Computed values

## YTa2B6 in P6/mmm
r²SCAN results
average volume of yttrium atoms by Bader partitioning: 11.4 Å3
average volume of tantalum atoms by Bader partitioning: 12.4 Å3
average volume of boron atoms by Bader partitioning: 8.8 Å3

## C10H9I3N2 in P-1
r²SCAN+rVV10 results
average volume of carbon atoms by Bader partitioning: 10.8 Å3
average volume of hydrogen atoms by Bader partitioning: 5.5 Å3
average volume of nitrogen atoms by Bader partitioning: 15.3 Å3
average volume of iodine atoms by Bader partitioning: 46.3 Å3

## Ti2LaSrO6 in Pc
r²SCAN+U results
average volume of strontium atoms by Bader partitioning: 15.4 Å3
average volume of lanthanum atoms by Bader partitioning: 17.7 Å3
average volume of titanium atoms by Bader partitioning: 7.2 Å3
average volume of oxygen atoms by Bader partitioning: 12.5 Å3

## Y3Rh9Sn3B2 in P-62m
r²SCAN results
average volume of yttrium atoms by Bader partitioning: 13.6 Å3
average volume of rhodium atoms by Bader partitioning: 18.0 Å3
average volume of tin atoms by Bader partitioning: 16.5 Å3
average volume of boron atoms by Bader partitioning: 8.5 Å3

## Au2Y2Sr in P4/mbm
r²SCAN results
average volume of strontium atoms by Bader partitioning: 22.7 Å3
average volume of yttrium atoms by Bader partitioning: 19.0 Å3
average volume of gold atoms by Bader partitioning: 37.4 Å3

## Ba3Y4O9 in R32
r²SCAN results
average volume of barium atoms by Bader partitioning: 25.6 Å3
average volume of yttrium atoms by Bader partitioning: 12.8 Å3
average volume of oxygen atoms by Bader partitioning: 16.1 Å3

## K2UB2O7 in C2/c
r²SCAN results
average volume of potassium atoms by Bader partitioning: 19.6 Å3
average volume of uranium atoms by Bader partitioning: 14.7 Å3
average volume of boron atoms by Bader partitioning: 1.7 Å3
average volume of oxygen atoms by Bader partitioning: 17.1 Å3

## GaNiMg4 in I4/mcm
r²SCAN results
average volume of magnesium atoms by Bader partitioning: 9.1 Å3
average volume of nickel atoms by Bader partitioning: 37.7 Å3
average volume of gallium atoms by Bader partitioning: 37.9 Å3

## NaPaAs2O8 in I-4m2
r²SCAN results
average volume of sodium atoms by Bader partitioning: 7.4 Å3
average volume of protactinium atoms by Bader partitioning: 14.9 Å3
average volume of arsenic atoms by Bader partitioning: 7.7 Å3
average volume of oxygen atoms by Bader partitioning: 14.8 Å3

## Sr2SnO(PO4)2 in C2/c
r²SCAN results
average volume of strontium atoms by Bader partitioning: 16.5 Å3
average volume of tin atoms by Bader partitioning: 9.8 Å3
average volume of phosphorus atoms by Bader partitioning: 2.8 Å3
average volume of oxygen atoms by Bader partitioning: 14.4 Å3

## CuPd4Ti5 in Pmmm
r²SCAN results
average volume of titanium atoms by Bader partitioning: 10.9 Å3
average volume of palladium atoms by Bader partitioning: 20.1 Å3
average volume of copper atoms by Bader partitioning: 16.4 Å3

## YSc2Te4 in Cmcm
r²SCAN+rVV10 results
average volume of yttrium atoms by Bader partitioning: 17.1 Å3
average volume of scandium atoms by Bader partitioning: 12.1 Å3
average volume of tellurium atoms by Bader partitioning: 40.2 Å3

## Ru2Ca2Ge2C in C2/m
r²SCAN results
average volume of calcium atoms by Bader partitioning: 13.5 Å3
average volume of ruthenium atoms by Bader partitioning: 20.4 Å3
average volume of germanium atoms by Bader partitioning: 22.6 Å3
average volume of carbon atoms by Bader partitioning: 13.9 Å3

## AgGeO3 in Pmma
r²SCAN+rVV10 results
average volume of silver atoms by Bader partitioning: 16.3 Å3
average volume of germanium atoms by Bader partitioning: 8.0 Å3
average volume of oxygen atoms by Bader partitioning: 13.2 Å3

## MgCaSrF6 in P-31c
r²SCAN results
average volume of strontium atoms by Bader partitioning: 17.8 Å3
average volume of calcium atoms by Bader partitioning: 11.8 Å3
average volume of magnesium atoms by Bader partitioning: 4.5 Å3
average volume of fluorine atoms by Bader partitioning: 17.0 Å3

## CoBi2O6 in P321
r²SCAN+U results
average volume of bismuth atoms by Bader partitioning: 14.2 Å3
average volume of cobalt atoms by Bader partitioning: 7.0 Å3
average volume of oxygen atoms by Bader partitioning: 12.5 Å3